DFT results

r2SCAN meta-GGA predicts that Co6PdPt (space group Pmma) has a density of 11.38 g/cm³, a formation energy ΔE_cp relative to the most competing phases of 11 meV/atom, a cohesive energy E_c of 4.82 eV/atom and an electronic DOS g(E_F) of 0.45 per eV per atom.

HSE (33% exact exchange) with charged-cell correction predicts that GaAs, doped with 10^17 cm⁻³ Zn, grown at 475 °C with anion share 0.33 and 10^−1 bar of hydrogen, annealed at 475 °C has an acceptor ionisation energy of 0.0236 eV.

r2SCAN meta-GGA gives tetragonal Mo3Al (space group P4/mmm, No. 123) (remark: doubtful) a mean density of states in a window of roughly ±0.2 eV centred on E_F of 0.782 states/eV per atom and an average Fermi velocity of 3.661 10⁵ m/s.

DFT (PBEsol) predicts that rhombohedral ordered Sn0.5Ge2.5N4 (space group R-3m, No. 166) has a conduction-band effective mass of 0.14 m₀.

an independent-particle absorption spectrum (r2SCAN, shifted to G0W0's gap) gives baddeleyite titanium dioxide (gap: G0W0, wavelength: 315, thickness: 500) a theoretical optical absorption edge minus bandgap of 0.04 eV, a difference in optical absorption threshold between polarizations of 0.18 eV, an α at λ = 315 nm of 4.81 per μm, a photovoltaic efficiency limit for an absorber thickness of 500 nm of 0.1 %, a refractive index n (λ = 315 nm) of 3.18 and a birefringence at 315 nm of 0.446. Measurements on TiO2 (anatase, I41/amd) find a refractive index of 2.55 (powder). Measurements on TiO2 (rutile, P42/mnm) find a size of the birefringence of 0.28 (at 589 nm).

r2SCAN+rVV10 predicts that rhombohedral Zr3NaSe6 (space group R-3, No. 148) has a density of 4.86 g/cm³, a formation energy ΔE_cp relative to the most competing phases of -1 meV/atom, a cohesive energy E_c of 5.10 eV/atom and an electronic DOS g(E_F) of 0.35 per eV per atom.

DD-r2SCANH with spin-orbit coupling predicts that defect chalcopyrite cadmium indium selenide has a theoretical band gap E_g of 2.06 eV. When it is measured, the band gap is 1.3 eV (β, indirect, absorption edge).

r2SCAN meta-GGA predicts that cubic OsTa3 (space group Fm-3m, No. 225) has an elastic shear modulus of 99 GPa and a modulus of elasticity of 265 GPa.

r2SCAN meta-GGA gives cubic perovskite PdCaH3 a magnetic moment of 0.00 μ_B/atom.

HSE06 hybrid DFT gives rhombohedral TlNaCl2 (space group R-3m, No. 166) a theoretical minimum direct band gap of 4.56 eV.

r2SCAN meta-GGA gives K3Cu8S8 (space group Imm2) a density of 4.12 g/cm³, a formation energy ΔE_cp relative to the most competing phases of 31 meV/atom, a cohesive energy E_c of 3.60 eV/atom and an electronic DOS g(E_F) of 0.66 per eV per atom.

DFT-LDA gives half-Heusler AlLiSi ((110) in-plane biaxial strain of -2%) a frequency of the lowest Γ-point optical mode (negative values denote imaginary frequencies) of 370.1 cm⁻¹.

DFT-LDA gives the (100) monoclinic ordered NiGe0.5Si0.5 surface (space group P21, No. 4) (t_film = 4.5 Å) a surface energy of 0.95 J m-2.

r2SCAN+rVV10 gives tetragonal FeYI (space group P4/nmm, No. 129) a volume of 26.1 Å3/atom.

r2SCAN meta-GGA gives Pb3Pa2O8 (space group I4/mmm) a theoretical band gap E_g of 2.30 eV.

PBEsol+DMFT at 600 K, paramagnetic predicts that distorted infinite-layer FeCaO2 (double counting: following, kelvin: 600) has a paramagnetic DFT+DMFT gap of 2.2 eV, a largest screened local moment along one axis from paramagnetic DMFT of 3.8 μ_B and a largest instantaneous local magnetic moment along one axis from DMFT of 3.84 μ_B.

DFT (PBEsol) predicts that trigonal HfTi2CN2 (space group P3m1, No. 156) has a K_0 of 276 GPa.

PBEsol on HSE06 bands + SOC gives trigonal ordered Ga0.5Al0.5N (space group P3m1, No. 156) a hole drift mobility μ_p (⊥ c, T = 300 K) of 50.70 cm2/V·s, a hole mobility parallel to c at T = 300 K of 20.91 cm2/V·s, an in-plane averaged hole mobility μ_h (strained plane, T = 300 K) of 35.80 cm2/V·s and an out-of-plane hole mobility at 300 K (normal to the strain plane) of 50.70 cm2/V·s. Measurements on Ga0.5Al0.5N (alloy, wurtzite, P63mc) find a hole mobility of 2.7 cm²/(V s) (film, 2.2e+17 carriers per cm³, p-type, Mg-doped, on AlN/sapphire template).

r2SCAN+rVV10 predicts that tetragonal Mn2RbPSe (space group I4mm, No. 107) has a conduction-band effective mass of 1.46 m₀.

DFT-LDA gives CuAu-I Ga0.5Al0.5As a hole conductivity effective mass (directional harmonic mean) of 0.162 m₀.

r2SCAN+U predicts that triclinic Mn6Ni5K6O23 (space group P1, No. 1) has a density of 3.98 g/cm³.

EAM (force field) predicts that trigonal Al3CuCo (space group P3m1, No. 156) has an isotropic shear modulus μ (Hill approximation) of 15.87 GPa, an isotropic Young's modulus in the Voigt–Reuss–Hill (VRH) scheme of 44.95 GPa, a c11 of 113.4 GPa, a c12 of 97.06 GPa, a c13 of 64.76 GPa and a c33 of 127.8 GPa.

HSE06@PBE predicts that antifluorite Li2S (space group Fm-3m) has a theoretical direct gap E_g,dir of 5.407 eV.

r2SCAN meta-GGA gives tetragonal SnHgMg (space group P4mm, No. 99) a hyperbolic window width ΔE of 0.00 eV, a chroma of 1, a perceptual lightness L* of 94, an a* (CIE 1976 L*a*b*) of 0.00, a b* of -1 and a lowest plasma energy ħω_p over all polarisations of 6.27 eV.

HSE06 hybrid DFT predicts that tetragonal Yb4Sb2S (space group I-42d, No. 122) has a theoretical minimum direct band gap of 0.96 eV.

r2SCAN+rVV10 predicts that B1 strontium telluride has a conduction-band effective mass of 0.36 m₀.

r2SCAN meta-GGA gives hexagonal MoNb2CN2 (space group P-6m2, No. 187) (remark: doubtful) a c-axis electron-phonon resistivity at 300 K of 226.3 μΩ·cm.

r2SCAN meta-GGA predicts that tetragonal ScLa3Sb2 (space group P-4m2, No. 115) (remark: the magnetic order is undecided) has a largest atomic magnetic moment of 0.36 μ_B, a net magnetization of 0.05 T, a magnitude of the spin polarization at the Fermi level of 3 % and an energetic preference for ferromagnetism over the lowest-lying alternative ordering of -10 meV per magnetic atom.

r2SCAN meta-GGA predicts that half-Heusler FeTaSb has a magnetic moment of 0.00 μ_B/atom.

HSE06@PBE gives luzonite-type In0.25Ga0.75P a theoretical band gap E_g of 2.02 eV.

r2SCAN meta-GGA predicts that orthorhombic potassium tetrafluoroscandate (space group Amm2, No. 38) has an E_f of -3.86 eV/atom.

DFT (PBEsol) predicts that palladinite (palladium oxide) has a c44 of 26.69 GPa, a Poisson's ratio (Voigt–Reuss–Hill average) of 0.410, a longitudinal sound velocity v_l (polycrystalline) of 5.271 km/s, a polycrystalline transverse sound velocity of 2.059 km/s and a Θ_D (elastic) of 300.0 K.